First-principles data

Formula	Symmetry	System	Method	Remark	Result
CeHBr	R-3m	-	r2SCAN+rVV10	-	plasma frequency 0.51 eV; rms Fermi velocity 0.97 ×10⁵ m/s; resistivity times mean free path 294 ×10⁻¹⁶ Ω m²; lowest plasma frequency 0.06 eV; highest plasma frequency 0.62 eV; resistivity times mean free path along best axis 200 ×10⁻¹⁶ Ω m²
Mg2CoGa	P63/mmc	-	DFT (r2SCAN)	-	Curie Weiss temperature -207 K
C$_9$H$_{20}$LiN$_3$O$_2$S	P$\bar{1}$	-	r2SCAN+rVV10	-	elastic constant (C45) -1.3 GPa; elastic constant (C46) -0.7 GPa; elastic constant (C56) -0.4 GPa
4H-Ag	P63/mmc	+2.4% uniaxial strain along [11-20], other dimensions held	DFT (LDA)	without LO-TO splitting	highest zone-center phonon 202 cm⁻¹
Rb2LiInF6	Fm-3m	-	DFT (r2SCAN)	-	electrons per atom (filled shells, F 2p) 5.7; band centre from the valence band top (filled shells, F 2p) -0.81 eV
Sr$_8$CuGa$_2$	C2/m	-	DFT (r2SCAN)	-	resistivity times mean free path along worst axis 81.2 ×10⁻¹⁶ Ω m²
CdAlAsTe	R3m	using the CdAlSbTe cell parameters	hybrid DFT (HSE06)	-	theoretical smallest direct gap 0.452 eV
ScMg2Pd	Cmcm	-	DFT (r2SCAN)	-	shear modulus 23.9 GPa; Young's modulus 64.4 GPa; Poisson ratio 0.34; density 4.12 g/cm³; hydrostatic bulk modulus 68.9 GPa; universal anisotropy index 2.7
Sr$_6$Co$_5$O$_{15}$	C2	temperature: 600 K	r2SCAN+U	-	median free path (heat carriers) 2.6 nm; median speed (heat carriers) 3.0 km/s; median lifetime (heat carriers) 1.4 ps
TiNiCo$_5$	P4/mmm	-	DFT (PBEsol)	-	lowest optical phonon at the zone centre (negative if imaginary) 120.8 cm⁻¹
CaCr$_4$C$_4$	I4/m	-	DFT (r2SCAN)	-	formation energy -0.1 eV per atom
Ba$_2$SiO$_4$	I4/mmm	-	SOGGA11-X	-	theoretical smallest direct gap 6.782 eV